Simulation summary

r2SCAN meta-GGA predicts that CsK2CoH6 [R-3] has a ⟨q_Bader⟩(Cs) of 0.77 e, a ⟨q_Bader⟩(K) of 0.81 e, a ⟨q_Bader⟩(Co) of 0.47 e and a ⟨q_Bader⟩(H) of -0.48 e.
r2SCAN+rVV10 with HSE06 band edges gives an antimony antisite on the sulfur site in RbSbS2 [P-1] (site 2i at 0.29 0.38 0.62) a ZPL (h⁺ capture at q = -1) of 1.36 eV, a Franck–Condon shift for hole capture at charge -1 of 0.47 eV, a mean energy of the phonons coupled to hole capture by a centre of charge -1 of 21 meV, a lower bound on the HR factor for hole capture at charge -1 of 22.6, a classical barrier for nonradiative hole capture in charge state -1 of 0.43 eV and an emission peak energy for radiative hole capture in charge state -1 of 0.89 eV.
r2SCAN and r2SCAN+rVV10 gives Zn3BeTe4 [P-43m] a static ε_r of 10.
r2SCAN+SOC predicts that Fe2Ni5Rh [Pbam] has a magnetocrystalline anisotropy constant of 0.15 MJ/m³, a MAE of 0.012 meV per magnetic atom, an anisotropy field of 0.28 T, a hardness parameter κ of 0.32, an upper limit of the energy product of 240 kJ/m³ and a spin magnetization of 1.36 T.
r2SCAN shifted to the HSE06 gap predicts that NaLi2TaO4 [I-42m] has a static refractive index n(0) of 1.76, an electronic contribution to the dielectric constant of 3.09, an index of refraction n for 589 nm light of 1.78, a long-wavelength birefringence of 0.000, a birefringence Δn at 589 nm of 0.001 and a ν_d of 47.
HSE06 hybrid DFT predicts that RbAgBe2F6 [C2/c] has a computed minimum vertical gap between the valence and conduction bands of 5.49 eV and a computed E_g^SOC of 5.20 eV.
r2SCAN+U predicts that Ca2ZrMoO6 [P21/c] has an elastic stiffness C44 of 88.8 GPa, an elastic stiffness C55 of 70.7 GPa, an elastic stiffness C66 of 105 GPa, an elastic stiffness C15 of 1.7 GPa, an elastic stiffness C25 of -0.4 GPa and an elastic stiffness C35 of 3.8 GPa.
r2SCAN meta-GGA gives Sc3Pd2Ga9 [Immm] a ρ × λ (worst axis) of 46.7 ×10⁻¹⁶ Ω m².
HSE06+SOC gives electron transport in BaV2O6 [P-31m] a thermopower at 300 K for a doping level of 1e+18 cm⁻³ of -687 μV/K, a thermopower at 300 K for a doping level of 1e+19 cm⁻³ of -488 μV/K, a thermopower at 300 K for a doping level of 1e+20 cm⁻³ of -290 μV/K and a thermopower at 300 K for a doping level of 1e+21 cm⁻³ of -97 μV/K.
r2SCAN+SOC predicts that Ca2Co2Ni15 [R-3m] has a spin magnetization of 0.65 T.
r2SCAN meta-GGA gives La6RhIrIn2 [R-3] a bare intraband plasma frequency ħω_p of 2.66 eV, a ħω of the lowest plasmon of 10.99 eV, a Q_LSP (−ε′/ε″) at 633 nm of 0.14, a solar absorptance of an opaque sample of 44 %, a luminous transmittance T_lum for a 10 nm thin film of 26 % and a hyperbolic bandwidth of 0.00 eV.
r2SCAN+SOC predicts that C8H10Br2 [C2/c] has a spin-splitting energy ΔE (VB) of 0.00 meV, a valence-band spin-splitting strength α_v of 0.00 eV Å, a SOC-induced conduction-band spin splitting of 0.00 meV and a SOC-induced spin-splitting parameter α (conduction band) of 0.00 eV Å.